A neutral Mg vacancy (14-fold site) in Mg3AgIn (space group Pm-3m) (30-atom cell, from the pure elements) was studied in TM (remark: doubtful: it includes the strain energy of another functional's geometry), where its energy of formation equals 0.4 eV.

Within LDA, a neutral titanium vacancy (V_Ti) in monoclinic Bi2CoTi4 (space group C2/c, monoclinic) (vs. pure elements, 28 atoms/cell) (remark: doubtful: it includes the strain energy of another functional's geometry) is found to have an energy of formation of 2.2 eV.

Within r2SCAN+SOC, a neutral copper vacancy (V_Cu) in tetragonal AlCuPt2 (space group I4/mmm, tetragonal) (vs. pure elements, 32 atoms/cell) (remark: doubtful: it includes the strain energy of another functional's geometry) is found to have an energy of formation of 0.7 eV.